Computed values

| compound | symmetry | system | method | remark | result |
|---|---|---|---|---|---|
| m-hafnium dioxide | - | Vac_Hf–F_O pair | hybrid DFT (HSE06) | the host may rearrange around F_O–v_Hf(0); the host may rearrange around v_Hf(0) | binding energy of the complex (neutral pair from neutral constituents, energy cost of separating the pair) 4.60 eV |
| VNb₄O₁₂ | P1 | - | r²SCAN+U | - | mean local plus induced spin moment per V atom 1 μ_B |
| ZnCdTe₂ | I4̄2d | - | HSE06 + spin-orbit coupling | - | intrinsic thermopower at 900 K with a scattering rate proportional to the density of states -894 uV/K |
| Pd₂BaSe₄ | P2₁/m | - | r²SCAN+rVV10 | - | ratio of bulk to shear moduli (K/G) 2.64; longitudinal sound velocity 3.33 km/s; vt 1.67 km/s; mean sound velocity vm 1.88 km/s; characteristic Debye temperature Θ 191 K; glass limit of κ_lat 0.43 W/(m·K) |
| rhombohedral MgAl₂Se₄(0001)/cubic BP(110) heterojunction | - | - | r²SCAN+rVV10 with HSE06 band edges | - | barrier height for holes going from MgAl₂Se₄ to BP 0.532 eV; barrier height for electrons going from BP to MgAl₂Se₄ 0.540 eV |
| Cr₂ZnF₁₂ | P1̄ | - | r²SCAN+U+rVV10 and HSE06 | - | ε(0) 6 |
| Ni₂Er₂Si₃ | Cmcm | - | r²SCAN with the coupling to phonons | - | r2SCAN Sommerfeld coefficient 10.83 mJ/(mol K²) |
| GaCsSe₂ | C2/c | at a pressure of 1.5 GPa | DFT (r2SCAN) | - | lowest zone-centre optic mode frequency (negative when imaginary) 33.56 1/cm; average high-frequency dielectric constant 4.325; n∞ (orientational average) 2.080 |